Q: What does r²SCAN with HSE06 band edges give for the point defect Mg(Ga) in Sr2GaTaO6 (I4/m, No. 87) (in the growth that favours it most)?
A: The formation energy with Fermi level at valence band top (charge +1) is 1.32 eV, the formation energy with Fermi level at valence band top (charge 0) is 1.41 eV and the formation energy with Fermi level at valence band top (charge -1) is 1.97 eV.

Task: estimate the HSE06+SOC result for mobile holes (h⁺) in AgAl5Se8 (P-42m, No. 111).
Answer: highest power factor over relaxation time (300 K) 18 ×10¹⁰ W/(m K² s), highest power factor over relaxation time (600 K) 36 ×10¹⁰ W/(m K² s) and highest power factor over relaxation time (900 K) 52 ×10¹⁰ W/(m K² s)

Task: estimate the HSE06 with r²SCAN's spin-orbit shift result for SnS on In2Se3-tet.
Answer: calculated lower sheet's gap 1.504 eV and calculated upper sheet's gap 2.126 eV

Q: What does HSE06 give for Ag2ZnI4 (I-4, No. 82)?
A: The calculated band gap is 3.16 eV.

Task: estimate the r2SCAN result for TiNb2Si6 (C222).
Answer: colour CIELAB (L*) 76, colour CIELAB (a*) -3, colour CIELAB (b*) 1 and colour CIELAB (C*) 3

Q: What does r2SCAN give for Zn2Ge3O8 (P4_332, No. 212)?
A: The lattice thermal conductivity in its best direction at 300 K by the Boltzmann equation in r2SCAN is 10.88 W/(m K).

Q: What does r²SCAN+rVV10 give for SrBr2·H2O (Pnma, No. 62)?
A: The shear modulus is 15 GPa and the Young's modulus is 40 GPa.

Task: estimate the r2SCAN result for BaOs2O6 (P-31m, No. 162).
Answer: electron mass (in the ab plane) 5.6 m_e and electron mass (along c) 3.6 m_e